DFT results

r²SCAN+rVV10 predicts that Rb2GeTe2Se in C2/m has a VBM-referenced center of mass of the occupied Te 5s partial DOS of -9.78 eV, a number of electrons in occupied 5p states per Te atom of 4.7, a VBM-referenced center of mass of the occupied Te 5p partial DOS of -1.01 eV, a number of electrons in occupied 4p states per Se atom of 4.6 and a VBM-referenced center of mass of the occupied Se 4p partial DOS of -2.32 eV.
r²SCAN+rVV10 gives Rb2AgYbCl6 in Fm-3m a VBM-referenced center of mass of the occupied Yb 4f partial DOS of -1.66 eV, a number of electrons in occupied 3p states per Cl atom of 5.6 and a VBM-referenced center of mass of the occupied Cl 3p partial DOS of -2.39 eV.
r²SCAN+rVV10 predicts that NpHCl5 in C2/c has a VBM-referenced center of mass of the occupied Cl 3p partial DOS of -2.41 eV.
r2SCAN predicts that Y4Cu6MnS10 in P-1 has a VBM-referenced center of mass of the occupied S 3p partial DOS of -3.71 eV.
r²SCAN+rVV10 gives RbInSe2 in C2/c a VBM-referenced center of mass of the occupied Se 4p partial DOS of -1.34 eV.
r²SCAN+rVV10 predicts that Cs2KAlSb2 in Ibam has a VBM-referenced center of mass of the occupied Sb 5s partial DOS of -8.19 eV, a number of electrons in occupied 5p states per Sb atom of 4.3 and a VBM-referenced center of mass of the occupied Sb 5p partial DOS of -1.23 eV.
r²SCAN+rVV10 predicts that TiSiTe3 in R-3 has a VBM-referenced center of mass of the occupied Te 5p partial DOS of -2.77 eV.
r²SCAN+rVV10 gives Cs2HgNbCl6 in C2/m a VBM-referenced center of mass of the occupied Cl 3p partial DOS of -3.87 eV.
r²SCAN+rVV10 predicts that CsLiCeCl6 in P-31c has a VBM-referenced center of mass of the occupied Cl 3p partial DOS of -0.88 eV.
r²SCAN+rVV10 predicts that BaLaAuTe3 in P21/m has a VBM-referenced center of mass of the occupied Au 5d partial DOS of -3.89 eV, a number of electrons in occupied 5s states per Te atom of 1.8, a VBM-referenced center of mass of the occupied Te 5s partial DOS of -10.76 eV, a number of electrons in occupied 5p states per Te atom of 4.8 and a VBM-referenced center of mass of the occupied Te 5p partial DOS of -2.27 eV.
r²SCAN+rVV10 predicts that Pb4SeS3 in R-3m has a VBM-referenced center of mass of the occupied S 3p partial DOS of -2.76 eV.
r²SCAN+rVV10 gives HgSb2S4 in C2/m a VBM-referenced center of mass of the occupied S 3p partial DOS of -2.59 eV.
r²SCAN+rVV10 gives Zn2Sn2Sb3As in C2 a VBM-referenced center of mass of the occupied As 4p partial DOS of -3.23 eV.
r²SCAN+rVV10 gives CsTl2Br2Cl in I4/mmm a VBM-referenced center of mass of the occupied Br 4p partial DOS of -1.64 eV, a number of electrons in occupied 3p states per Cl atom of 5.7 and a VBM-referenced center of mass of the occupied Cl 3p partial DOS of -1.77 eV.
r²SCAN+rVV10 gives Cs3Ce2BiTe6 in C2/m a VBM-referenced center of mass of the occupied Bi 6s partial DOS of -11.13 eV, a number of electrons in occupied 6p states per Bi atom of 2.4, a number of electrons in occupied 5s states per Te atom of 1.8, a VBM-referenced center of mass of the occupied Te 5s partial DOS of -10.56 eV, a number of electrons in occupied 5p states per Te atom of 4.8 and a VBM-referenced center of mass of the occupied Te 5p partial DOS of -2.00 eV.
r²SCAN+rVV10 gives CdIn2Te3Se in P1 a VBM-referenced center of mass of the occupied Te 5s partial DOS of -10.64 eV, a number of electrons in occupied 5p states per Te atom of 4.5, a VBM-referenced center of mass of the occupied Te 5p partial DOS of -2.00 eV, a number of electrons in occupied 4p states per Se atom of 4.7 and a VBM-referenced center of mass of the occupied Se 4p partial DOS of -2.42 eV.
r2SCAN predicts that ZnInPS in R3m has a VBM-referenced center of mass of the occupied P 3p partial DOS of -2.44 eV, a number of electrons in occupied 3p states per S atom of 5.0 and a VBM-referenced center of mass of the occupied S 3p partial DOS of -3.27 eV.
r²SCAN+rVV10 predicts that Ba2SnBi2 in Cmc21 has a VBM-referenced center of mass of the occupied Bi 6s partial DOS of -10.67 eV, a number of electrons in occupied 6p states per Bi atom of 4.3 and a VBM-referenced center of mass of the occupied Bi 6p partial DOS of -1.89 eV.
r²SCAN+rVV10 predicts that NaSbTe2 in R-3m has a VBM-referenced center of mass of the occupied Te 5p partial DOS of -2.10 eV.
r²SCAN+rVV10 gives KSnAsS5 in Pbam a VBM-referenced center of mass of the occupied As 4s partial DOS of -9.96 eV, a number of electrons in occupied 4p states per As atom of 2.8, a number of electrons in occupied 3p states per S atom of 4.5 and a VBM-referenced center of mass of the occupied S 3p partial DOS of -2.29 eV.
r²SCAN+rVV10 gives HgSiPH in P3m1 a VBM-referenced center of mass of the occupied H 1s partial DOS of -5.22 eV.
r2SCAN predicts that RbCu2TaS4 in Ama2 has a VBM-referenced center of mass of the occupied S 3p partial DOS of -3.15 eV.
r²SCAN+rVV10 predicts that Tl2AcSbTe4 in P2/m has a VBM-referenced center of mass of the occupied Te 5p partial DOS of -2.30 eV.
r²SCAN+rVV10 predicts that Cs4US5 in I4 has a VBM-referenced center of mass of the occupied S 3p partial DOS of -1.32 eV.